Calculated properties

compound & space group & functional & remark & result \\
\hline
cubic Cu1 S8 Zr4 & F-43m & DFT (PBE) & - & magnetic moment 0.00 μB per formula unit \\
monoclinic C16H16Au2Cl4CuN10 & C2/m & r2SCAN+rVV10 & - & total spin moment per formula unit 0.00 μB \\
rhombohedral As3 Be3 Gd1 & R-3 & r2SCAN meta-GGA & - & net magnetic moment 0.00 μB per formula unit \\
VOBr & Pmmn & rVV10 & other calculations of this phase find no net moment & net magnetic moment 2.00 μB/formula unit \\